Crystal	Space group	Theory	Result
L12 Ni3Fe	Pm-3m	EAM (force field)	volume of the conventional unit cell 41.47 Å³; number of atoms in the cell 4; volume per atom 10.37 Å³
CsCNO	Pnma, no. 62	GGA-PBEsol	unit cell volume (16 atoms) 374.0 Å³; volume per atom 23.37 Å³
BaAl2HfO6	R-3, no. 148	r²SCAN	conventional cell volume (hexagonal axes) 428.2 Å³; number of formula units Z 3
Ni3PtSi4	P2_1/m, no. 11	r²SCAN	cell volume 203.5 Å³; number of atoms in the cell 16
TaMoN2	P-3m1, no. 164	DFT-LDA	cell volume V 40.04 Å³; number of formula units Z 1; volume per atom 10.01 Å³
WN	P63mc	GGA-PBE	volume of the conventional unit cell 47.60 Å³; number of formula units Z 2
Al2CO	R-3m	GGA-PBEsol	unit cell volume (hexagonal axes, Z = 6) 238.9 Å³; volume per atom 9.953 Å³
cubic zirconium dioxide	Fm-3m, no. 225	DFT-LDA	unit cell volume 126.9 Å³; number of formula units Z 4